First-principles data

crystal  symmetry  method  result
TaVO5  I4mm  DFT (PBE)  unit-cell volume 244.1 Å³; number of atoms in the cell 14
ScAlB<sub>2</sub>N<sub>4</sub>  Pm  DFT (LDA)  unit cell volume 66.45 Å³; number of formula units Z 1
TiCuZnIn  F-43m  MACE-MPA-0 (machine-learned potential)  unit cell volume (Z = 4) 253.9 Å³
CeRu₂Si₂  I4/mmm  DFT (PBE)  volume of the unit cell 171.1 Å³; number of atoms in the cell 10
Sc2AgSn  Fm-3m  DFT (r2SCAN)  cell volume V (16 atoms) 337.7 Å³
Tl<sub>3</sub>AgMn<sub>2</sub>Cl<sub>9</sub>  P-3m1  r2SCAN+U+rVV10  volume of the unit cell 373.6 Å³; number of atoms in the cell 15
orthorhombic CaZrO3  Pnma  r2SCAN+rVV10  cell volume (20 atoms) 256.0 Å³; volume per atom 12.80 Å³
ScPt<sub>2</sub>Ge  Cmcm  DFT (r2SCAN)  volume of the conventional unit cell (Z = 4) 266.2 Å³